{"formula": "tetragonal cadmium silicon diphosphide", "sg": "I-42d, tetragonal", "case": "carriers: holes", "xc": "full matrix elements in PBEsol, on HSE06's bands", "hole mobility calculated with full matrix elements [cm²/Vs]": 310}